When Ba2Sr2P2Te (R-3m) is calculated with r²SCAN+rVV10, the conventional cell volume (hexagonal axes, 21 atoms) is 769.0 Å³ and the volume per atom is 36.62 Å³.
When TaNb5Ir2 (P-4m2, no. 115) is calculated with r2SCAN meta-GGA, the conventional cell volume is 136.5 Å³ and the number of atoms in the cell is 8.
When bixbyite lutetia is calculated with r2SCAN meta-GGA, the conventional cell volume is 1111 Å³ and the number of atoms in the cell is 80.
When GaOF (Pmmn, no. 59) is calculated with r²SCAN+rVV10, the conventional cell volume is 63.66 Å³, the number of formula units Z is 2 and the volume per atom is 10.61 Å³.
When HfSSe (P3m1, no. 156) is calculated with PBE+D3(BJ), the conventional cell volume is 68.60 Å³, the number of formula units Z is 1 and the volume per atom is 22.87 Å³.
We ran GGA-PBE on NaNi2ScO6 (P2_1/m, no. 11) and found that its conventional cell volume is 189.2 Å³ and its number of atoms in the cell is 20.
We ran r2SCAN meta-GGA on CeSn4As5 (R-3m, no. 166) and found that its conventional cell volume (hexagonal axes) is 750.0 Å³ and its number of atoms in the cell is 30.
We ran PET-OMat-S (machine-learned potential) on Ca2PtInN (P4/mmm, no. 123) and found that its conventional cell volume (5 atoms) is 104.6 Å³.
We ran DFT-LDA on InGaAl2O6 (Cm, no. 8) and found that its conventional cell volume is 211.3 Å³ and its number of formula units Z is 2.
We ran r2SCAN meta-GGA on MnAsS (Pmn2_1, no. 31) and found that its conventional cell volume is 112.6 Å³ and its number of atoms in the cell is 6.
When WC-type zirconium monotelluride is calculated with r2SCAN meta-GGA, the conventional cell volume is 48.70 Å³, the number of formula units Z is 1 and the volume per atom is 24.35 Å³.
We ran PET-OMAD-S (machine-learned potential) on MoWGe4 (Cmmm, no. 65) and found that its conventional cell volume is 178.2 Å³ and its number of formula units Z is 2.
We ran GGA-PBEsol on Mg2Hg5Se2Te5 (R3m) and found that its conventional cell volume (hexagonal axes) is 1354 Å³, its number of formula units Z is 3 and its volume per atom is 32.23 Å³.
We ran MACE-MPA-0 (machine-learned potential) on Y4Si3Ge (Cm, no. 8) and found that its conventional cell volume is 353.2 Å³ and its number of atoms in the cell is 16.
When RbKCa2Sb2 (P4mm, no. 99) is calculated with GGA-PBEsol, the conventional cell volume is 231.4 Å³ and the number of atoms in the cell is 6.
When NaMgSb (P4/nmm, no. 129) is calculated with revTPSS, the conventional cell volume is 164.6 Å³, the number of atoms in the cell is 6 and the volume per atom is 27.43 Å³.
We ran r2SCAN meta-GGA on Ca6Zn5In (Cmmm, no. 65) and found that its conventional cell volume (24 atoms) is 602.6 Å³.
We ran GGA-PBEsol on La2GaAlO6 (I4/m, no. 87) and found that its conventional cell volume (20 atoms) is 223.5 Å³.
We ran r2SCAN meta-GGA on La3Pt8Ga (R3m, no. 160) and found that its conventional cell volume (hexagonal axes) is 707.8 Å³ and its number of formula units Z is 3.
We ran PET-OMat-S (machine-learned potential) on Mo6RhAg (Pm-3) and found that its conventional cell volume is 125.6 Å³ and its number of formula units Z is 1.
When InBNAs (P3m1, no. 156) is calculated with GGA-PBEsol, the conventional cell volume is 59.20 Å³ and the number of formula units Z is 1.
When Sc6As5Se (C2/m, no. 12) is calculated with r²SCAN+rVV10, the conventional cell volume (Z = 2) is 486.7 Å³.
We ran GGA-PBEsol on MnCoGe (I4mm, no. 107) and found that its conventional cell volume is 69.80 Å³, its number of formula units Z is 2 and its volume per atom is 11.63 Å³.
When ZnHgSeTe (Pmm2, no. 25) is calculated with PBEsol+D3, the conventional cell volume is 113.2 Å³, the number of formula units Z is 1 and the volume per atom is 28.31 Å³.